| Formula | Space group | Case | Method | Remark | Result |
|---|---|---|---|---|---|
| LaFe2Al2B | P4/mmm | - | r2SCAN with spin–orbit coupling | - | m_orb(Fe) for M ∥ [1 −1 0] 0.050 Bohr magnetons |
| PtSnSe4 | P2/m | electrons | r2SCAN with spin–orbit coupling | The undoped crystal's own electrons and holes change the coefficient by 10 μV/K or more up to 10¹⁸ per cm³ at 600 K and up to 10¹⁹ at 900 K, and the second set's often at heavier doping and lower temperature too. Those values hang on the gap, and on giving electrons and holes the same relaxation time. r2SCAN usually makes a gap too narrow. HSE06 gives these bands a gap of 0.86 eV | S at carrier concentration 1e+18 cm⁻³ and T = 600 K -332 μV K⁻¹; S at carrier concentration 1e+19 cm⁻³ and T = 600 K -497 μV K⁻¹; S at carrier concentration 1e+20 cm⁻³ and T = 600 K -310 μV K⁻¹; S at carrier concentration 1e+21 cm⁻³ and T = 600 K -128 μV K⁻¹ |
| La7YTi8Sb8O48 | P312 | - | r2SCANh | - | net spin moment 0.00 Bohr magnetons per atom |
| K2ReBr4Cl2 | C2/m | - | r2SCAN+rVV10 | - | hole effective mass at 3 degrees from the direction perpendicular to the bc plane 1.3 m0; effective mass of holes at 3° to the c-axis 2.5 m0; b-axis hole mass mh,b 2.7 m0 |
| InTe5 | Cm | - | r2SCAN+rVV10 | - | volume 31.3 Å³/atom |
| hexagonal CdTe | - | Cd_Te | r2SCAN+rVV10 with HSE06 band edges | - | zero-phonon transition energy for hole capture by the q = +1 defect 0.85 eV; lattice reorganization energy λ (h⁺ capture, initial q = +1) 0.41 eV; mean energy of the phonons coupled to hole capture by a centre of charge +1 11 meV; Huang–Rhys factor (lower bound) for hole capture in the +1 charge state 35.7; classical barrier ΔEb for non-radiative hole capture in the +1 charge state 0.12 eV; luminescence peak if a centre of charge +1 captures a hole radiatively 0.44 eV |
| Ta2Co3Ni3 | Pmmm | - | r2SCAN with spin–orbit coupling | - | spin magnetization 0.09 T |
| TaNb6Ru | I4/mmm | - | r²SCAN | - | principal EFG component Vzz at the Ta site -13.3 ×10²¹ V/m²; (Vxx − Vyy)/Vzz at the Ta site 0.00; Ta quadrupolar coupling constant CQ (absolute value) 1016 MHz; maximum tantalum nuclear quadrupole resonance (NQR) frequency 218 MHz; principal EFG component Vzz at the Ru site 1.59 ×10²¹ V/m²; (Vxx − Vyy)/Vzz at the Ru site 0.00 |
| Ba2Nb5O9 | P4/mmm | - | r²SCAN | - | modulus of elasticity in shear 116 GPa; modulus of elasticity in tension 290 GPa |
| Pt2SnSb3 | Pm | - | HSE06 | - | electronic DOS in a window of about ±0.4 eV centered on the Fermi energy 0.203 states/eV per atom |
| PdGeS3 | Cmc21 | - | HSE06 | - | calculated bandgap 1.70 eV |
| TiPtCuZn | F-43m | - | r²SCAN | - | imaginary part of the interband dielectric function at 0.5 eV 30; imaginary part of the interband dielectric function at 0.75 eV 9.6; imaginary part of the interband dielectric function at 1 eV 24; imaginary part of the interband dielectric function at 1.25 eV 37; imaginary part of the interband dielectric function at 1.5 eV 24; imaginary part of the interband dielectric function at 2 eV 18 |